With HSE06 + SOC, we obtain for holes in HgBeSe2 (I-42d) a Seebeck coefficient at 300 K (doping 1e+18 per cm³) of 480 μV/K, a Seebeck coefficient at 300 K (doping 1e+19 per cm³) of 290 μV/K, a Seebeck coefficient at 300 K (doping 1e+20 per cm³) of 134 μV/K and a Seebeck coefficient at 300 K (doping 1e+21 per cm³) of 48 μV/K.
Calculations on K2Sb2(SO4)F6 (P21/c, #14) with r²SCAN yield a hole mass (along b) of 2.4 m_e and a hole mass (at 23° from [101]) of 4.3 m_e.
Calculations on the Sb self-interstitial (Sb_i) in GaAl2Sb3 (Cc, #9) with HSE yield a transition level above valence band (+1/0) of 0.34 eV, a transition level below conduction band (+1/0) of 1.25 eV, a transition level above valence band (0/-1) of 0.69 eV and a transition level below conduction band (0/-1) of 0.89 eV.
Calculations on a-Te34Sb30Se19Ge17 with r2SCAN+rVV10 (remark: a learned potential made the glass; this method failed its lab check; its conductivities tend to be low) yield a Allen-Feldman thermal conductivity at 300 K of 0.165 W/(m K) and a thermal diffusivity at 300 K of 0.131 mm²/s.